With optB88-vdW, we obtain for a (010) slab of monoclinic TaNbN (No. 11) (thickness t = 9.3 Å) a DOS near E_F (about ±0.2 eV) of 0.593 states/eV per atom.

Calculations on hexagonal Pd2Al3 (No. 194) with MS0 yield a DOS near E_F (about ±0.2 eV) of 0.401 states/eV per atom.

With DFT (PBEsol), we obtain for orthorhombic LaPd (No. 63) a DOS near E_F (about ±0.2 eV) of 0.757 states/eV per atom and an avg. Fermi velocity v_F of 4.917 10⁵ m/s.

With DFT (PBEsol), we obtain for trigonal Zr2S2SeTe (No. 156) a DOS near E_F (about ±0.2 eV) of 0.254 states/eV per atom.

Calculations on orthorhombic TaVAu4Ni2 (No. 21) (at the lattice parameters of TaVPt4Ni2) with DFT (PBEsol) yield a DOS near E_F (about ±0.2 eV) of 0.879 states/eV per atom, a spin polarisation of the electronic states near the Fermi level of 31.48 % and a maximum atom-resolved spin moment of 1.705 Bohr magnetons.

Calculations on trigonal Sn2S2SeTe (No. 156) (+1% uniaxial deformation along [1-100], cell otherwise fixed) with MS0 yield a DOS near E_F (about ±0.2 eV) of 0.186 states/eV per atom.

With PBEsol+SOC, we obtain for hexagonal RhPd (No. 187) (at the lattice parameters of PtPd) a DOS near E_F (about ±0.2 eV) of 2.041 states/eV per atom, a maximum atom-resolved spin moment of 0.422 Bohr magnetons and a largest single-atom μ_orb (magnitude) of 0.027 Bohr magnetons.

With r²SCAN-L, we obtain for tetragonal MoPd8 (No. 139) (remark: doubtful: the average over energy may be far from the value at the Fermi level itself, and can even change the other way) a DOS near E_F (about ±0.2 eV) of 0.867 states/eV per atom.

With MS-PBEl, we obtain for tetragonal Zr2VSi2 (No. 127) (at the lattice parameters of Nb2VSi2) a DOS near E_F (about ±0.2 eV) of 0.481 states/eV per atom.

With r²SCAN+rVV10, we obtain for orthorhombic ScNi2Pt2Au (No. 44) a DOS near E_F (about ±0.2 eV) of 0.704 states/eV per atom.

Calculations on tetragonal Co3CuAl4 (No. 123) with DFT (r2SCAN) yield a DOS near E_F (about ±0.2 eV) of 0.354 states/eV per atom.

Calculations on cubic MoCu3Se4 (No. 215) with hybrid DFT (HSE06) (remark: doubtful: a missing or small moment may come from starting with too little spin, or none) yield a DOS near E_F (about ±0.2 eV) of 0.687 states/eV per atom.